Computed values

| Compound | Theory | Remark | Result |
|---|---|---|---|
| F-43m CdSe(110) on Pm-3m K3AuO(110), fit 2 | r2SCAN+rVV10 | - | interface separation energy 0.556 J m-2; shortest film–substrate distance 2.07 Å; potential step due to the interface dipole 2.88 eV |
| film of fcc Pd (100) on cubic ScPt3 (100), lattice match 2 | r2SCAN+rVV10 | - | interface separation energy 4.89 J m-2; shortest film–substrate distance 2.76 Å; contact potential Vc 0.507 eV |
| Pmmn Ag3Sn(001) on Pmc21 ScAlN2(100) [wurtzite (11-20)] | r2SCAN+rVV10 | this method failed a lab check: work of separation | interface separation energy 1.30 J m-2 |
| Pnma CaTiO3(001) on I-42d CuInS2(110) | r2SCAN+rVV10 | - | interface separation energy 1.10 J m-2; shortest film–substrate distance 2.19 Å; potential step due to the interface dipole -1.09 eV |
| film of tetragonal SrHCl (001) on PbFCl-type LaSF (001), lattice match 2 | r2SCAN+rVV10 | - | interface separation energy 0.212 J m-2; shortest film–substrate distance 3.34 Å; potential step due to the interface dipole -0.210 eV |
| film of tetragonal PdHg (101) on tetragonal HgCdTe2 (100) [zincblende (110)] | r2SCAN+rVV10 | this method failed a lab check: work of separation | interface separation energy 0.93 J m-2 |
| film of cubic VN (100) on cubic ScPt3 (100) | r2SCAN+rVV10 | - | interface separation energy 2.83 J m-2; shortest film–substrate distance 2.09 Å; contact potential Vc -0.851 eV |
| Fm-3m TaC(100) on Pnma BeAl2O4(100) | r2SCAN+rVV10 | this method failed a lab check: work of separation | interface separation energy 1.45 J m-2 |
| film of cubic Cu3NbSe4 (100) on TiO2 (112) [I41/amd] | r2SCAN+rVV10 | - | interface separation energy 0.357 J m-2; shortest film–substrate distance 1.89 Å; potential step due to the interface dipole 0.173 eV |
| film of X1-La2SiO5 (10-1) on tetragonal K2HgO2 (101), lattice match 2 | r2SCAN+rVV10 | - | interface separation energy 0.694 J m-2; shortest film–substrate distance 2.37 Å; potential step due to the interface dipole 2.34 eV |
| film of tetragonal Sn (100) on cubic AuZn (110) | r2SCAN+rVV10 | - | interface separation energy 1.34 J m-2; shortest film–substrate distance 2.82 Å; contact potential Vc -0.876 eV |
| film of hexagonal Zr5Al3C (10-10) on tetragonal HgCdTe2 (100) [zincblende (110)] | r2SCAN+rVV10 | this method failed a lab check: work of separation | interface separation energy 1.70 J m-2 |